Simulation summary

At the DFT (r2SCAN) level, HfGeH (Cmcm) shows a volume of the unit cell of 156.4 Å³ and a number of atoms in the cell of 12.

According to DFT-LDA, Cs2AgInCl6 double perovskite (Fm-3m) has a volume of the unit cell (40 atoms) of 1059 Å³.

According to DFT (r2SCAN), BaSi6N8 (Imm2) has a volume of the unit cell of 359.1 Å³ and a number of formula units Z of 2.

According to HSE06+D3(BJ), ordered Hf0.5Zr0.5Se0.5Te1.5 (Cm) has a volume of the unit cell (12 atoms) of 325.5 Å³.